Calculated properties

- PuBiYO<sub>2</sub> [I4mm, #107]: r2SCAN mean Bader basin volume (Y) 14.5 Å³, mean Bader basin volume (Bi) 42.4 Å³, mean Bader basin volume (Pu) 20.0 Å³, mean Bader basin volume (O) 12.8 Å³
- Au<sub>2</sub>Ti<sub>6</sub>ON [Fm-3m, #225]: r2SCAN density 8.47 g/cm³
- Ga<sub>2</sub>NiBa [Cmcm, #63]: r2SCAN longest distance from Ni to its first shell of neighbours 2.482 Å
- alpha-Zn2V2O7 [C2/c], holes: HSE06 + SOC highest power factor over relaxation time (300 K) 10 ×10¹⁰ W/(m K² s), highest power factor over relaxation time (600 K) 18 ×10¹⁰ W/(m K² s), highest power factor over relaxation time (900 K) 20 ×10¹⁰ W/(m K² s)
- Ti<sub>8</sub>N<sub>7</sub> [Fm-3m, #225], spin-orbit: if heavy: r2SCAN with the coupling to phonons Sommerfeld coefficient γ in r2SCAN, with any correction for spin-orbit coupling 49.13 mJ/(mol K²)
- LiInGeS4 [I-4]: PBEsol elastic constant C33 38.16 GPa, Poisson's ratio (Hill average) 0.297, longitudinal speed of sound in a polycrystal 3.671 km/s, transverse speed of sound in a polycrystal 1.974 km/s, elastic Debye temperature 229.6 K
- AlCd<sub>2</sub>AgSe<sub>4</sub> [I-42m, #121]: r2SCAN+rVV10 energy above hull 0.0 meV/atom, cohesive energy 3.27 eV/atom, density 5.33 g/cm³
- InCuKCl<sub>5</sub> [C2/c, #15]: r2SCAN+rVV10 calculated band gap 1.19 eV
- BaLaAl4 [F-43m]: r2SCAN interband ε2 (3 eV) 14, interband ε2 (5 eV) 5.7
- Ga<sub>4</sub>CaO<sub>7</sub> [Pmn2<sub>1</sub>, #31]: r2SCAN largest Pockels coefficient 5.05 pm/V, largest n3r 27.2 pm/V, largest n3r over the permittivity along the field 1.74 pm/V
- PtAlS<sub>2</sub> [R-3m, #166]: PET-OMAD-S (machine-learned potential) (remark: without LO-TO splitting) top optical phonon 440 cm-1
- β-InSe [P63/mmc], P on Se's site: r2SCAN+rVV10 with HSE06 band edges transition level above valence band (0/-1) 0.23 eV, transition level below conduction band (0/-1) 0.97 eV
- AlZn<sub>11</sub>Y [C2/m, #12]: r2SCAN bulk modulus 94 GPa
- Zn<sub>3</sub>PtPd<sub>2</sub> [P4/mmm, #123]: r2SCAN bulk modulus 172 GPa
- HfZrO4 [Pc], Al on Hf's site next to Al on Zr's site, an ordered alloy: PBE0 binding energy (positive if they attract) (Al_Hf(-1) + Al_Zr(-1) → Al_Hf–Al_Zr(-2)) 0.19 eV
- Fm-3m Co2FeGa(100) on P4mm BaTiO3(100), fit 2: r2SCAN+rVV10 with HSE06 band edges (remark: this method failed a lab check: a barrier's change between two metals on one substrate) electron barrier 0.420 eV, hole barrier 2.86 eV
- Ca<sub>2</sub>H<sub>3</sub>Br [P-3m1, #164], temp. 300 K: r2SCAN frequency below which heat is carried in 100 nm grains (50%) 84 cm-1, frequency below which heat is carried in 100 nm grains (90%) 237 cm-1
- Zr<sub>2</sub>Y [R-3m, #166]: r2SCAN (remark: doubtful) Drude plasma energy (along c) 3.307 eV
- Li3Pd [Fm-3m]: r2SCAN unscreened plasma energy of free electrons 5.80 eV, lowest plasmon 7.13 eV, plasmonic quality −ε1/ε2 at 633 nm 1.2, sunlight absorbed by an opaque piece 28 %, daylight through a 10 nm film 43 %, mean interband ε2 from 800 to 2500 nm 23
- TlUV2O8 [P-3m1]: HSE06 calculated band gap 3.35 eV
- Mg<sub>2</sub>Y<sub>3</sub> [P4/mmm, #123]: r2SCAN calculated band gap 0.00 eV
- Zn<sub>2</sub>BeSTe<sub>2</sub> (10-10) [P6<sub>3</sub>mc, #186], 10.4-Å-thick slab: r2SCAN+rVV10+SOC surface electron affinity 3.54 eV
- Cu<sub>2</sub>B<sub>2</sub>SeS<sub>3</sub> [C2, #5], temp. 600 K: r2SCAN median free path (heat carriers) 75 nm, median speed (heat carriers) 3.5 km/s, median lifetime (heat carriers) 17 ps
- Ti<sub>5</sub>HfC<sub>3</sub> [P31m, #157]: SG4 energy of formation -0.65 eV/atom